First-principles data

derived from HSE06, and from the study of a defect (r²SCAN, against HSE06's band edges) run on Ag₂Ga₂SeS₃ (C2, No. 5), zinc substitutional on gallium (ZnGa) finished: impurity acceptor level depth, measured from the closest band edge = 0.11 eV